Fe$_8$MnZn$_3$O$_{16}$ [P-4m2, no. 115] (absolute temperature 300 K) was studied in r2SCAN+U, where its phonon frequency at 50% of cumulative κ$_{lat}$ (grain size 100 nm) equals 88 cm^-1 and its phonon frequency at 90% of cumulative κ$_{lat}$ (grain size 100 nm) equals 230 cm^-1.